First-principles data

At the DFT (r2SCAN) level, C2Ta3 (R-3c) shows a cell volume (hexagonal axes, Z = 6) of 383.4 Å³ and a volume per atom of 12.78 Å³. At the GFN1-xTB (tight binding) level, Ge2SiSn (C2/m) shows a cell volume of 407.1 Å³ and a number of formula units Z of 4. At the MACE-MPA-0 (machine-learned potential) level, Zr4TiSn3O16 (Pmm2) shows a cell volume of 306.4 Å³ and a number of atoms in the cell of 24. According to DFT (r2SCAN), AsAuK2 (Cmcm) has a cell volume (16 atoms) of 471.5 Å³. According to r2SCAN+rVV10, Sn3AsTe2 (P-3m1) has a cell volume (6 atoms) of 171.5 Å³. According to DFT (r2SCAN), Na4CdUO6 (C2/m) has a cell volume (Z = 2) of 308.6 Å³. At the MACE-MPA-0+D3(BJ) (machine-learned potential) level, HfSe8SiTiZr (I-4) shows a cell volume of 526.9 Å³ and a number of formula units Z of 2. According to rev-vdW-DF2, Hf3S5Te (P31m) has a cell volume (Z = 1) of 215.1 Å³. According to SevenNet-l3i5 (machine-learned potential), CSn7 (Pmm2) has a cell volume (Z = 1) of 240.1 Å³. At the DFT (LDA) level, F6SiZn (Fm-3m) shows a cell volume of 393.4 Å³ and a number of atoms in the cell of 32. At the DFT (LDA) level, Al2As2InP (I-4m2) shows a cell volume (Z = 2) of 276.2 Å³. At the DFT-PBEsol level, Ba3P4Zn2 (C2/m) shows a cell volume (Z = 2) of 446.4 Å³ and a volume per atom of 24.80 Å³. At the DFT-PBE level, LiBiTi2O6 (P4/mmm) shows a cell volume (10 atoms) of 117.4 Å³. According to DFT-PBEsol, Cl12GaK4Ta (R-3m) has a cell volume (hexagonal axes, Z = 3) of 1466 Å³. According to DFT-PBE, NaNbO2 (P63/mmc) has a cell volume (Z = 2) of 89.00 Å³. According to DFT (r2SCAN), Cu2F6Rb3 (I4/mmm) has a cell volume of 368.3 Å³ and a number of atoms in the cell of 22.